Simulation summary

CdSe/Zn0.4375Cd0.1875Mg0.375Se0.6875Te0.3125 on Zn0.125Cd0.875Se(001) | HSE06 with spin–orbit coupling | CBM of Zn0.4375Cd0.1875Mg0.375Se0.6875Te0.3125 relative to CdSe 0.805 eV | VBM of CdSe relative to Zn0.4375Cd0.1875Mg0.375Se0.6875Te0.3125 -0.189 eV | computed band gap of CdSe 1.37 eV | computed band gap of Zn0.4375Cd0.1875Mg0.375Se0.6875Te0.3125 1.99 eV
Si1−xGex (x = 0.375)/Si1−xSnx (x = 0.125) heterostructure grown on Si(001) | HSE06 with spin–orbit coupling | CBM of Si0.875Sn0.125 relative to Si0.625Ge0.375 -0.158 eV | VBM of Si0.625Ge0.375 relative to Si0.875Sn0.125 -0.0983 eV | computed band gap of Si0.625Ge0.375 0.856 eV | computed band gap of Si0.875Sn0.125 0.600 eV
AlxGa1−xP (x = 0.8125)/InxAl1−xP (x = 0.0625) heterostructure grown on GaP(001) | HSE06 with spin–orbit coupling | CBM of In0.0625Al0.9375P relative to Al0.8125Ga0.1875P -0.088 eV | VBM of Al0.8125Ga0.1875P relative to In0.0625Al0.9375P 0.029 eV | computed band gap of Al0.8125Ga0.1875P 2.208 eV | computed band gap of In0.0625Al0.9375P 2.150 eV
HgxMg1−xSe (x = 0.0625)/MgS1−xSex (x = 0.75) heterostructure grown on InP(001) | HSE06 with spin–orbit coupling | CBM of MgS0.25Se0.75 relative to Hg0.0625Mg0.9375Se 0.236 eV | VBM of Hg0.0625Mg0.9375Se relative to MgS0.25Se0.75 0.257 eV | computed band gap of Hg0.0625Mg0.9375Se 3.130 eV | computed band gap of MgS0.25Se0.75 3.623 eV
Hg0.25Cd0.5Mg0.25S0.5Se0.375Te0.125/Hg0.6875Zn0.25Cd0.0625Se heterostructure grown on ZnTe(001) | HSE06 with spin–orbit coupling | CBM of Hg0.6875Zn0.25Cd0.0625Se relative to Hg0.25Cd0.5Mg0.25S0.5Se0.375Te0.125 -0.726 eV | VBM of Hg0.25Cd0.5Mg0.25S0.5Se0.375Te0.125 relative to Hg0.6875Zn0.25Cd0.0625Se -0.313 eV | computed band gap of Hg0.25Cd0.5Mg0.25S0.5Se0.375Te0.125 1.359 eV | computed band gap of Hg0.6875Zn0.25Cd0.0625Se 0.320 eV
β-Al0.25In0.25Ga1.5O3/β-Al0.5In0.25Ga1.25O3 on β-Al0.25In0.25Ga1.5O3(−201) | a dielectric-dependent hybrid with spin–orbit coupling | CBM of β-Al0.5In0.25Ga1.25O3 relative to β-Al0.25In0.25Ga1.5O3 0.172 eV | computed band gap of β-Al0.25In0.25Ga1.5O3 4.949 eV | computed band gap of β-Al0.5In0.25Ga1.25O3 5.067 eV
In0.25Ga0.75As/In0.1875Al0.8125As on GaAs(001) | HSE06 with spin–orbit coupling | CBM of In0.1875Al0.8125As relative to In0.25Ga0.75As 0.403 eV | VBM of In0.25Ga0.75As relative to In0.1875Al0.8125As 0.495 eV | computed band gap of In0.25Ga0.75As 0.950 eV | computed band gap of In0.1875Al0.8125As 1.848 eV
GaAs/InxAl1−xAs (x = 0.0625) heterostructure grown on GaAs(001) | HSE06 with spin–orbit coupling | CBM of In0.0625Al0.9375As relative to GaAs 0.116 eV | VBM of GaAs relative to In0.0625Al0.9375As 0.503 eV | computed band gap of GaAs 1.304 eV | computed band gap of In0.0625Al0.9375As 1.923 eV
AlAs1−xPx (x = 0.125)/AlAs heterostructure grown on AlAs(001) | HSE06 with spin–orbit coupling | CBM of AlAs relative to AlAs0.875P0.125 0.077 eV | VBM of AlAs0.875P0.125 relative to AlAs -0.036 eV | computed band gap of AlAs0.875P0.125 1.951 eV | computed band gap of AlAs 1.992 eV
CdS1−xTex (x = 0.3125)/AlxGa1−xSb (x = 0.375) heterostructure grown on GaSb(110) | HSE06 with spin–orbit coupling (remark: this method failed a lab check: barrier for electrons) | CBM of Al0.375Ga0.625Sb relative to CdS0.6875Te0.3125 0.935 eV
AlAs1−xSbx (x = 0.0625)/InxGa1−xAs (x = 0.0625) heterostructure grown on GaAs(001) | HSE06 with spin–orbit coupling | CBM of In0.0625Ga0.9375As relative to AlAs0.9375Sb0.0625 -0.150 eV | VBM of AlAs0.9375Sb0.0625 relative to In0.0625Ga0.9375As -0.436 eV | computed band gap of AlAs0.9375Sb0.0625 1.778 eV | computed band gap of In0.0625Ga0.9375As 1.191 eV
AlAs/Zn0.5Mg0.5S0.875Te0.125 heterostructure grown on Ge(110) | HSE06 with spin–orbit coupling (remark: this method failed a lab check: barrier for electrons) | CBM of Zn0.5Mg0.5S0.875Te0.125 relative to AlAs 0.088 eV